r²SCAN predicts that LiMnSnS4 in Imma has a VB1–VB2 splitting in the spin channel of the VBM of 0.75 eV.
r²SCAN gives Sr2Co2Si2C in C2/m a closest Co–C contact distance of 1.75 angstrom, a closest Co–Si contact distance of 2.28 angstrom and a closest Sr–C contact distance of 2.79 angstrom.
r²SCAN gives Ti2SiC MAX phase (spin-orbit: if heavy) a ρ(300 K) for 8 nm × 8 nm wire (r2SCAN, SOC-corrected where applicable) of 26.8 uOhm cm.
HSE gives a Si–Si defect pair (Si_N–Si_N) in β-Si3N4 (remark: Si_N–Si_N(-4) may not be converged; some electrons of Si_N–Si_N(-4) may be the host's own) a trap level Et − Ev (2-/4-) of 5.47 eV and a trap depth Ec − Et (2-/4-) of 0.30 eV.
r²SCAN shifted to the HSE06 gap predicts that Y2Cu2O2SeS in P4mm has a static index of refraction (electronic only) of 2.53, a high-frequency dielectric constant of 6.42, a RI at 589 nm of 2.69, a long-wavelength birefringence of 0.102, an optical anisotropy Δn (589 nm) of 0.151 and a direct absorption edge (α = 1 μm⁻¹) of 2.60 eV.
r²SCAN predicts that CsNbO(SO4)2 in Pnma has an electron density-of-states effective mass of 8.7 mₑ, a 300 K effective density of conduction-band states NC of 6.4e+20 cm^-3, a gap to the next-higher conduction band of 0.00 eV, a hole eff. mass of 25 mₑ, a mh* (DOS) of 16 mₑ and an effective density of states in the valence band at 300 K of 1.6e+21 cm^-3.
r²SCAN+rVV10 predicts that a-SiO0.068N1.288 (remark: a learned potential made the glass) has an ion-clamped dielectric constant of 4.10 and a static dielectric constant of 8.48.
r²SCAN predicts that CaIr4Sn6 in I-42m has a bulk modulus B of 132 GPa.
r²SCAN gives pseudo-hollandite RbCr5Se8 (T = 300 K) a median heat-carrier MFP of 12 nm, a median group velocity vg of the heat carriers of 1.9 km s⁻¹ and a median phonon lifetime (heat-carrying modes) of 6.6 ps.
r²SCAN gives La3Si2O8F in C2/c a dE_g/dP of 32.2 meV/GPa, a calculated band gap volume deformation potential of -3.49 eV, a calculated volume deformation potential of the minimum direct band gap of -3.49 eV and a K of 108 GPa.
r²SCAN gives Ir2Se3 in R-3c an electron density-of-states effective mass of 2.0 mₑ, a 300 K effective density of conduction-band states NC of 7.3e+19 cm^-3, a gap to the next-higher conduction band of 0.24 eV, a hole eff. mass of 0.65 mₑ, a mh* (DOS) of 0.90 mₑ and an effective density of states in the valence band at 300 K of 2.1e+19 cm^-3.
r²SCAN+rVV10 predicts that C7H10N2O in Pca21 has an electron effective mass along the a axis of 2.2 mₑ, a c-axis electron effective mass of 6.7 mₑ and a me*[010] of 8.8 mₑ.
r²SCAN predicts that RaMnSbF in P4/nmm has a Weiss temperature of -1540 K.
r²SCAN gives Cu2(CH4N2S)(CN)2 in P21 an electron density-of-states effective mass of 0.90 mₑ, a 300 K effective density of conduction-band states NC of 2.1e+19 cm^-3, a gap to the next-higher conduction band of 0.35 eV, a hole eff. mass of 5.8 mₑ, a mh* (DOS) of 7.6 mₑ and an effective density of states in the valence band at 300 K of 5.3e+20 cm^-3.
GGA-PBEsol gives ordered YCo4Si0.5Ge0.5 in Immm a formation energy per atom of -0.33 eV per atom.
r²SCAN+rVV10 gives C14H12CdN8S2 in C2/c a conduction-band effective mass of 6.10 mₑ.
r²SCAN with HSE06 band edges predicts that the O vacancy in CaAg2O4 in I4_1/a has a ZPL for capture of a valence-band hole (initial charge state 0) of 1.29 eV, a relaxation energy E_rel (hole capture, initial charge 0) of 0.19 eV, an average phonon energy for hole capture in charge state 0 of 38 meV, a lower-bound estimate of the Huang–Rhys parameter S for hole trapping in charge state 0 of 4.9, a classical hole capture barrier (q = 0) of 1.62 eV and an Eem (radiative h⁺ capture, initial charge 0) of 1.10 eV.
SevenNet-l3i5 (machine-learned potential) predicts that TaV3B4 in P-1 has a transverse wave speed cT in a polycrystalline solid of 4.362 km s⁻¹ and a Debye temperature from elastic wave velocities of 675.6 K.
r²SCAN gives La8Au2In in C2/m a D(EF) of 1.06 per eV per atom.
r²SCAN+SOC predicts that Na2IrCuH6 in P-3m1 has a magnitude of the valence-band spin splitting of 0.00 meV, a valence-band linear Rashba/Dresselhaus spin-splitting coefficient of 0.00 eV Å, a conduction-band spin splitting of 0.00 meV and a spin-splitting coefficient α for conduction electrons of 0.00 eV Å.
r²SCAN predicts that MgZrN2 in I4_1/amd (T = 600 K) has a median heat-carrier MFP of 43 nm, a median group velocity vg of the heat carriers of 4.9 km s⁻¹ and a median phonon lifetime (heat-carrying modes) of 5.6 ps.
GGA-PBEsol predicts that ordered In0.5Ga0.5Bi in C2/m has a DOS within ~0.2 eV of EF of 0.475 states/eV per atom.
r²SCAN+rVV10 with HSE06 band edges gives Se vacancy in MgGa2Se2S2 in R-3m (remark: further charges may be stable) a ZPL position for electron capture by a center of charge +2 of 1.36 eV, a lattice relaxation energy for electron capture by the +2 charge state of 0.83 eV, a mean phonon energy ħω for electron capture at q = +2 of 14 meV, a HR factor S, lower limit (e⁻ capture, charge state +2) of 60.4, a classical barrier for nonradiative electron capture in the +2 charge state of 0.08 eV and an emission maximum assuming radiative electron capture by a center of charge +2 of 0.53 eV.
r²SCAN with HSE06 band edges gives H in an interstitial position in ordered GaAs0.25P0.75 in P-43m (under the most favorable growth conditions for the defect) an energy of formation for net charge +1 with the electron chemical potential at the VBM of 1.19 eV, an energy of formation for net charge 0 with the electron chemical potential at the VBM of 2.92 eV and an energy of formation for net charge -1 with the electron chemical potential at the VBM of 3.41 eV.
Experimentally, CaAl2 (Fd-3m) has a formation enthalpy of -100 kJ/mol, or -0.346 eV/atom. HSE06+D3 predicts that cubic Laves phase CaAl2 has a formation energy per atom of -0.36 eV per atom.
r²SCAN+U+rVV10 predicts that Na2MnBr6 in P2_1/c has a site-resolved magnetic moment (Mn) of 3.58 μB.
r²SCAN+rVV10 gives Im-3m W(100) on Pmn21 Cu2HgSiS4(110) a smallest cross-interface atomic separation of 2.34 angstrom and a dipole-induced potential shift at the interface of -0.06 eV.
r²SCAN predicts that Ba2Mg4ZnIn3 in P-4m2 has an optical dielectric constant (real part, 633 nm) of -1.6 and an optical dielectric constant (imaginary part, 633 nm) of 13.
HSE06+SOC predicts that n-type conduction in C14H26CdN2O12 in P-1 (remark: The electrons are so heavy that they may hop rather than move in bands, which the calculation assumes) has a Seebeck coefficient (1e+18 cm⁻³ doping, 900 K) of -726 μV K⁻¹, a Seebeck coefficient (1e+19 cm⁻³ doping, 900 K) of -527 μV K⁻¹, a Seebeck coefficient (1e+20 cm⁻³ doping, 900 K) of -327 μV K⁻¹ and a Seebeck coefficient (1e+21 cm⁻³ doping, 900 K) of -110 μV K⁻¹.
HSE06+SOC gives the interface of Si1−xGex (x = 0.40625) with Ge, strained to Si0.25Ge0.75 (001) a conduction-band offset (Ge minus Si0.59375Ge0.40625) of 0.391 eV, a valence-band offset (Si0.59375Ge0.40625 minus Ge) of -0.459 eV, a calculated bandgap of Si0.59375Ge0.40625 of 0.772 eV and a calculated bandgap of Ge of 0.704 eV.
HSE predicts that Hg3TeS2 in Cc has a calculated bandgap energy of 0.12 eV.
r²SCAN gives CoRh2Al8 in Immm a mean ε2 over 800–2500 nm (interband only, no Drude term) of 31.